DFT results

r²SCAN gives Nb2VAlB8 (P6/mmm) a mean atoms-in-molecules (AIM) basin volume for Nb of 11.6 Å3, a mean atoms-in-molecules (AIM) basin volume for V of 8.1 Å3, a mean atoms-in-molecules (AIM) basin volume for Al of 4.2 Å3 and a mean atoms-in-molecules (AIM) basin volume for B of 8.6 Å3.

r²SCAN predicts that monoclinic Sc2(TeO3)3 (P2_1/c) has a mean atoms-in-molecules (AIM) basin volume for Sc of 8.5 Å3, a mean atoms-in-molecules (AIM) basin volume for Te of 19.4 Å3 and a mean atoms-in-molecules (AIM) basin volume for O of 15.2 Å3.

r²SCAN predicts that K6HgF8 (R-3) has a mean atoms-in-molecules (AIM) basin volume for K of 18.7 Å3, a mean atoms-in-molecules (AIM) basin volume for Hg of 17.5 Å3 and a mean atoms-in-molecules (AIM) basin volume for F of 16.6 Å3.

r²SCAN predicts that L10-ordered MnIr has a mean atoms-in-molecules (AIM) basin volume for Mn of 9.6 Å3 and a mean atoms-in-molecules (AIM) basin volume for Ir of 17.5 Å3.

r²SCAN predicts that monoclinic CrPdPt3 (C2/m) has a mean atoms-in-molecules (AIM) basin volume for Cr of 9.8 Å3, a mean atoms-in-molecules (AIM) basin volume for Pd of 14.1 Å3 and a mean atoms-in-molecules (AIM) basin volume for Pt of 16.8 Å3.

r²SCAN gives monoclinic La2IrAgAl (P2_1/m) a mean atoms-in-molecules (AIM) basin volume for La of 24.3 Å3, a mean atoms-in-molecules (AIM) basin volume for Ir of 29.6 Å3, a mean atoms-in-molecules (AIM) basin volume for Ag of 31.9 Å3 and a mean atoms-in-molecules (AIM) basin volume for Al of 14.1 Å3.

r²SCAN gives tetragonal La2O2Te (I4/mmm) a mean atoms-in-molecules (AIM) basin volume for La of 20.4 Å3, a mean atoms-in-molecules (AIM) basin volume for O of 13.8 Å3 and a mean atoms-in-molecules (AIM) basin volume for Te of 43.8 Å3.

r²SCAN gives Eu3Ga2 (C2/c) a mean atoms-in-molecules (AIM) basin volume for Eu of 24.7 Å3 and a mean atoms-in-molecules (AIM) basin volume for Ga of 34.1 Å3.

r²SCAN gives YZr2Cu4Si4 (Immm) a mean atoms-in-molecules (AIM) basin volume for Y of 14.7 Å3, a mean atoms-in-molecules (AIM) basin volume for Zr of 14.0 Å3, a mean atoms-in-molecules (AIM) basin volume for Cu of 13.7 Å3 and a mean atoms-in-molecules (AIM) basin volume for Si of 18.2 Å3.

r²SCAN gives cubic MgPtAuIn (F-43m) a mean atoms-in-molecules (AIM) basin volume for Mg of 5.5 Å3, a mean atoms-in-molecules (AIM) basin volume for Pt of 25.2 Å3, a mean atoms-in-molecules (AIM) basin volume for Au of 23.6 Å3 and a mean atoms-in-molecules (AIM) basin volume for In of 15.8 Å3.

r²SCAN predicts that tetragonal Fr3RhF7 (P4/mbm) has a mean atoms-in-molecules (AIM) basin volume for Fr of 38.9 Å3, a mean atoms-in-molecules (AIM) basin volume for Rh of 10.3 Å3 and a mean atoms-in-molecules (AIM) basin volume for F of 15.7 Å3.

r²SCAN gives orthorhombic Mn2CoSi (Pmmm) a mean atoms-in-molecules (AIM) basin volume for Mn of 10.8 Å3, a mean atoms-in-molecules (AIM) basin volume for Co of 12.1 Å3 and a mean atoms-in-molecules (AIM) basin volume for Si of 13.6 Å3.